First-principles data

Formula & Space group & Theory & Remark & Result \\
\hline
Mn5Fe4As2Se5 & No. 12 & r²SCAN & - & cell volume 569.9 Å³; number of atoms in the cell 32 \\
CaIrIn2 & No. 63 & r²SCAN & - & cell volume (Z = 4) 357.8 Å³ \\
Ba2Ti5O9 & P4/mmm & r²SCAN & - & cell volume (16 atoms) 196.5 Å³ \\
CdZn4S3Te2 & R3m & Stillinger-Weber (force field) & - & cell volume (hexagonal axes) 726.9 Å³; number of formula units Z 3 \\
NaCoAs & No. 129 & r²SCAN & - & cell volume (Z = 2) 104.6 Å³ \\
Co3IrNi2 & No. 10 & PET-OMat-S (machine-learned potential) & - & cell volume 69.52 Å³; number of atoms in the cell 6 \\
NaBiNiTeO6 & No. 146 & HSE & - & cell volume (hexagonal axes) 362.4 Å³; number of atoms in the cell 30; volume per atom 12.08 Å³ \\
MnV4O5 & No. 12 & HSE & - & cell volume 201.0 Å³; number of atoms in the cell 20 \\
AgCuPtS2 & No. 36 & r2SCAN+rVV10 & - & cell volume (20 atoms) 339.6 Å³ \\
BaPd3Si5 & No. 38 & r²SCAN & - & cell volume (Z = 2) 338.9 Å³ \\
Hf2Ti2BiSb & No. 107 & SevenNet-0 (machine-learned potential) & - & cell volume (12 atoms) 253.0 Å³ \\
CuPt-ordered In2SbAs & No. 160 & GGA-PBEsol & - & cell volume (hexagonal axes) 376.9 Å³; number of atoms in the cell 12 \\
GeSe (germanium selenide) & No. 166 & r2SCAN+D4 & - & cell volume (hexagonal axes) 288.5 Å³; number of atoms in the cell 12 \\
V9Ir & C2/m & r²SCAN & - & cell volume 264.6 Å³; number of formula units Z 2 \\
Sn2BiPSe5 & No. 36 & PET-OMAD-S (machine-learned potential) & - & cell volume 955.1 Å³; number of atoms in the cell 36 \\
HfPdAgAl & No. 216 & MACE-MPA-0 (machine-learned potential) & - & cell volume 276.0 Å³; number of atoms in the cell 16 \\
Tl3AgH4 & No. 44 & GGA-PBEsol & - & cell volume 265.8 Å³; number of formula units Z 2 \\
PtGeS & No. 29 & r²SCAN & - & cell volume (12 atoms) 205.4 Å³; volume per atom 17.12 Å³ \\
Ta2AlC MAX phase & P63/mmc & r²SCAN & - & cell volume (8 atoms) 114.2 Å³; volume per atom 14.27 Å³ \\
Na2ZnSn2S6 & No. 43 & r2SCAN+D3 & - & cell volume 2200 Å³; number of formula units Z 8 \\
Ag2V2TiS6 & No. 12 & PET-MAD-S 1.6 (machine-learned potential) & - & cell volume 433.4 Å³; number of formula units Z 2 \\
Sn2P2Se6 (tin selenohypodiphosphate) & No. 14 & vdW-DF-cx & - & cell volume 493.8 Å³; number of formula units Z 2 \\
Mg2GeSiAs4 & I-4 & r²SCAN & - & cell volume 384.3 Å³; number of atoms in the cell 16 \\
LaGa2Ge2 & No. 194 & GGA-PBE & - & cell volume (10 atoms) 243.8 Å³; volume per atom 24.38 Å³ \\
YVO3 & No. 62 & GGA-PBEsol & - & cell volume 218.3 Å³; number of formula units Z 4 \\
Er3Ni20C6 & Fm-3m & GGA-PBE & - & cell volume 1211 Å³; number of atoms in the cell 116 \\
Sn4S5Te2Se & No. 6 & PBE+D3(BJ) & - & cell volume 302.7 Å³; number of atoms in the cell 12; volume per atom 25.23 Å³ \\
Sc3Mn2Pd & P4/mmm & SevenNet-0 (machine-learned potential) & doubtful: it relaxed to a cell whose proportions differ from the given one's by over 8% & cell volume (6 atoms) 102.5 Å³; volume per atom 17.08 Å³ \\
Sr4ZnCdGe4O2S12 & No. 81 & MACE-MPA-0 (machine-learned potential) & - & cell volume 586.8 Å³; number of formula units Z 1; volume per atom 24.45 Å³ \\
PtOsO4 & Cmmm & GGA-PBEsol & - & cell volume (Z = 2) 129.1 Å³; volume per atom 10.76 Å³ \\
L12 Ni3Ge & Pm-3m & SevenNet-l3i5 (machine-learned potential) & - & cell volume (4 atoms) 45.38 Å³ \\
Ag2WO4 (silver tungstate) & No. 9 & r²SCAN & - & cell volume (28 atoms) 381.9 Å³ \\